DFT results

Sc₂FeRu₄RhB₂ (P4/mbm, no. 127) by r2SCAN -> Sc 3d partial density of states at the Fermi level per eV per Sc atom 0.35, Fe 3d partial density of states at the Fermi level per eV per Fe atom 0.43, Ru 4d partial density of states at the Fermi level per eV per Ru atom 0.98, Rh 4d partial density of states at the Fermi level per eV per Rh atom 0.45, B 2p partial density of states at the Fermi level per eV per B atom 0.22
NbAg₂Zn₃ (P4/mmm, no. 123) by r2SCAN -> Nb 4d partial density of states at the Fermi level per eV per Nb atom 1.06, Ag 4d partial density of states at the Fermi level per eV per Ag atom 0.038, Zn 3d partial density of states at the Fermi level per eV per Zn atom 0.012
YPt₂Ga₂ (I4/mmm, no. 139) by r2SCAN -> Y 4d partial density of states at the Fermi level per eV per Y atom 0.63, Pt 5d partial density of states at the Fermi level per eV per Pt atom 0.29, Ga 4s partial density of states at the Fermi level per eV per Ga atom 0.068, Ga 4p partial density of states at the Fermi level per eV per Ga atom 0.41
YNiGaGe₂ (Cmmm, no. 65) by r2SCAN -> Y 4d partial density of states at the Fermi level per eV per Y atom 0.59, Ni 3d partial density of states at the Fermi level per eV per Ni atom 0.46, Ga 4s partial density of states at the Fermi level per eV per Ga atom 0.036, Ga 4p partial density of states at the Fermi level per eV per Ga atom 0.30, Ge 4s partial density of states at the Fermi level per eV per Ge atom 0.024, Ge 4p partial density of states at the Fermi level per eV per Ge atom 0.24
ZrFe₅Si₃ (P4/mmm, no. 123) by r2SCAN -> Zr 4d partial density of states at the Fermi level per eV per Zr atom 0.64, Fe 3d partial density of states at the Fermi level per eV per Fe atom 0.46, Si 3p partial density of states at the Fermi level per eV per Si atom 0.15
Nb2Co2Au (P4/mbm) by r2SCAN -> Nb 4d partial density of states at the Fermi level per eV per Nb atom 0.73, Co 3d partial density of states at the Fermi level per eV per Co atom 0.47, Au 5d partial density of states at the Fermi level per eV per Au atom 0.18
SrCaMgAg (F-43m, no. 216) by r2SCAN -> Sr 4d partial density of states at the Fermi level per eV per Sr atom 1.23, Ca 3d partial density of states at the Fermi level per eV per Ca atom 0.82, Ag 4d partial density of states at the Fermi level per eV per Ag atom 0.038
CrFeAs₂ (Pnnm, no. 58) by r2SCAN -> Cr 3d partial density of states at the Fermi level per eV per Cr atom 0.26, Fe 3d partial density of states at the Fermi level per eV per Fe atom 1.23, As 4s partial density of states at the Fermi level per eV per As atom 0.013, As 4p partial density of states at the Fermi level per eV per As atom 0.18
Ba₃Ag₄Al₄ (I-43m, no. 217) by r2SCAN -> Ba 5d partial density of states at the Fermi level per eV per Ba atom 1.66, Ag 4d partial density of states at the Fermi level per eV per Ag atom 0.084, Al 3p partial density of states at the Fermi level per eV per Al atom 0.94
SrAu5 (R32) by r2SCAN -> Sr 4d partial density of states at the Fermi level per eV per Sr atom 0.35, Au 5d partial density of states at the Fermi level per eV per Au atom 0.064
Pd₂Au₃Sn₂ (C2/m, no. 12) by r2SCAN -> Pd 4d partial density of states at the Fermi level per eV per Pd atom 0.16, Au 5d partial density of states at the Fermi level per eV per Au atom 0.065, Sn 5s partial density of states at the Fermi level per eV per Sn atom 0.11, Sn 5p partial density of states at the Fermi level per eV per Sn atom 0.29
La3NiAl2O9 (P-3m1) by r²SCAN+U -> La 5d partial density of states at the Fermi level per eV per La atom 0.002, La 4f partial density of states at the Fermi level per eV per La atom 0.002, Ni 3d partial density of states at the Fermi level per eV per Ni atom 0.50, Al 3p partial density of states at the Fermi level per eV per Al atom 0.009, O 2p partial density of states at the Fermi level per eV per O atom 0.11